Calculated properties

Crystal & Symmetry & Functional & Remark & Result \\
\hline
HfY$_2$P$_3$ & P-3m1 & r2SCAN & - & unit cell volume 125.6 Å³; number of formula units Z 1 \\
ZrTeHBr & R3m & r2SCAN+D3(BJ) & - & cell volume (hexagonal axes, Z = 3) 253.0 Å³ \\
Mn$_2$ZnS$_4$ & Fd-3m & PBE & - & cell volume 939.9 Å³; number of formula units Z 8 \\
In2AlN3 & P3m1 & PBEsol & - & unit cell volume (Z = 2) 165.3 Å³; volume per atom 13.77 Å³ \\
ZnCa$_3$O$_4$ & Cmmm & PBEsol & - & conventional cell volume (16 atoms) 201.7 Å³ \\
Bi$_2$AlK$_3$ & Ibam & r2SCAN+rVV10 & - & unit cell volume (24 atoms) 937.9 Å³; volume per atom 39.08 Å³ \\
Mn$_2$La & Fd-3m & mBEEF & not the ground state & unit cell volume (Z = 8) 523.2 Å³ \\
ordered Na$_{0.5}$Li$_{0.5}$O & Cm & PBEsol+D3 & - & cell volume 81.01 Å³; number of atoms in the cell 8 \\
K$_{2}$TiSi$_{3}$O$_{9}$ & #146 & r2SCAN & - & unit cell volume (hexagonal axes) 1292 Å³; number of formula units Z 6; volume per atom 14.36 Å³ \\
AgK$_3$Rb$_4$F$_8$ & R-3m & r2SCAN & - & unit cell volume (hexagonal axes) 951.4 Å³; number of formula units Z 3 \\
Fe2F5 & C2/c & r2SCAN+U+rVV10 & - & cell volume V (28 atoms) 348.9 Å³ \\
BiAsSe & C2/m & r2SCAN+D3(BJ) & - & cell volume V (Z = 4) 329.6 Å³; volume per atom 27.46 Å³ \\
BaMg2Si & P4/nmm & r2SCAN & - & unit cell volume (8 atoms) 225.6 Å³ \\
Zn$_5$Se$_3$Te$_2$ & R3m & r2SCAN & - & unit cell volume (hexagonal axes) 750.7 Å³; number of formula units Z 3; volume per atom 25.02 Å³ \\
PrPt5 & P6/mmm & PBE & - & cell volume 113.5 Å³; number of atoms in the cell 6; volume per atom 18.91 Å³ \\
YScTe2Se2 & P-1 & r2SCAN & - & volume of the conventional unit cell (12 atoms) 335.4 Å³ \\